Computed values

YbBaS$_{2}$ [#166] by r2SCAN+rVV10 → magnetic moment 0.00 μB/formula unit
LaN [#160] by r2SCAN+D4 → magnetic moment per formula unit 0.00 μB
MnLiGe$_{2}$O$_{6}$ [#64] by r2SCAN+U+rVV10 → net magnetic moment 0.00 μB per formula unit
VO$_{2}$ [#148] by r2SCAN → magnetic moment 0.00 μB per formula unit
Mn$_{3}$Ti [#225] by r2SCAN → total spin moment per formula unit 0.9 μB
Cu$_{2}$Ca$_{3}$O$_{5}$ [#71] by r2SCAN+U → net magnetic moment 0.00 μB/formula unit
FeV$_{3}$CP$_{2}$ [#189] by PBE → total spin moment 0.00 μB/formula unit
Cr2SnSe5 [Fddd] by r2SCAN+rVV10 → magnetic moment per formula unit 0.00 μB
Mn$_{4}$LuB$_{3}$O$_{10}$ [#8] by PBE+U → total spin moment 0.00 μB/formula unit
InMn$_{2}$TlTe$_{4}$ [#46] by r2SCAN+rVV10 → total magnetic moment 0.00 μB/formula unit
Gd$_{3}$La$_{9}$OCl$_{34}$ [#6] by r2SCAN (remark: the magnetic order is undecided) → net magnetic moment 7.00 μB/formula unit
alpha-CoI$_{2}$ by PBEsol (remark: not the ground state) → net moment 2.8 μB/formula unit
MoCuO$_{4}$ [#63] by PBEsol (remark: other calculations of this phase find no net moment) → magnetic moment 1.00 μB per formula unit
MnThSi [#129] by r2SCAN → net moment per formula unit 0.00 μB
pyrite-type NiAs$_{2}$ [#205] by r2SCAN → magnetic moment 0.00 μB per formula unit
Bi$_{2}$NdO$_{4}$I [#123] by r2SCAN (remark: other calculations of this phase find no net moment) → total spin moment 3.00 μB/formula unit